| formula | symmetry | system | theory | change of the net moment by a vacancy [μB] |
|---|---|---|---|---|
| Al<sub>2</sub>Zn<sub>3</sub>Te<sub>6</sub> | C2, no. 5 | neutral Te vacancy defect | r2SCAN+rVV10 | 0.00 |
| cementite-type Pd<sub>3</sub>Si | - | neutral Pd vacancy defect | r2SCAN | 0.00 |
| InPtSr | Pnma, no. 62 | neutral Sr vacancy defect | r2SCAN | 0.00 |
| Ag2MgSiTe4 | I-42m | neutral Si vacancy | r2SCAN | 0.00 |
| ZnCd<sub>5</sub>O<sub>6</sub> | P31m, no. 157 | neutral Cd vacancy defect | r2SCAN | 1.32 |
| MgHgTe2 | I-42d | neutral Mg vacancy | r2SCAN+rVV10 | 0.00 |
| defect pyrochlore TaCsTeO<sub>6</sub> | Imma, no. 74 | neutral O vacancy defect | HSE06 | 0.00 |
| Ca7Ge9O24 | P1 | neutral Ge vacancy | r2SCAN | 0.00 |
| SnPtS | P2<sub>1</sub>3, no. 198 | neutral Sn vacancy defect | r2SCAN+rVV10 | 0.01 |
| PtNi<sub>7</sub>Si<sub>8</sub> | P-1, no. 2 | neutral Pt vacancy defect | r2SCAN | 0.00 |
| Zn<sub>2</sub>CdMgTe<sub>4</sub> | I-4, no. 82 | neutral Cd vacancy defect | r2SCAN+rVV10 | 0.00 |
| InBi<sub>3</sub>O<sub>6</sub> | R-3, no. 148 | neutral O vacancy defect | r2SCAN | 0.00 |
| brownmillerite-type AlMnCa<sub>2</sub>O<sub>5</sub> | - | neutral O vacancy defect | r2SCAN | 2 |
| Cu2In2SeS3 | C2 | neutral Cu vacancy | r2SCAN | 0.00 |
| Ru<sub>4</sub>InPb<sub>3</sub>O<sub>14</sub> | C2, no. 5 | neutral O vacancy defect | r2SCAN | 0.15 |